Calculated properties

DFT-r2SCAN gives RbIrPbH6 (P3m1) a formation energy relative to the convex hull of 28 meV atom⁻¹, a cohesive energy per atom of 2.95 eV atom⁻¹, a density ρ of 6.32 g/cm³ and a formation energy per atom including spin-orbit coupling of -0.183 eV atom⁻¹.